First-principles data

Within r2SCAN+D3(BJ), Bi2Cl2I3Br (P1) is found to have a unit cell volume (8 atoms) of 315.4 Å³ and a volume per atom of 39.43 Å³. CuHgH2F8 (P-1) was studied in r2SCAN+rVV10, where its volume of the conventional unit cell equals 134.5 Å³ and its number of atoms in the cell equals 12. Within DFT-r2SCAN, In3Ga8Al3 (Immm) is found to have a conventional cell volume of 547.4 Å³ and a number of formula units Z of 2. CaPt3B2 (P6/mmm) was studied in SevenNet-l3i5 (machine-learned potential), where its cell volume equals 86.16 Å³ and its number of atoms in the cell equals 6.